DFT results

K2CeHgS4 (P2/m)
functional: r2SCAN+rVV10 shifted to the HSE06 gap
refractive index extrapolated to infinite wavelength: 2.43
high-frequency dielectric constant: 5.90
n at 589 nm: 2.58
Δn (long-wavelength limit): 0.304
birefringence at a wavelength of 589 nm: 0.320
optical absorption edge at 1 μm⁻¹ (direct transitions only): 1.71 eV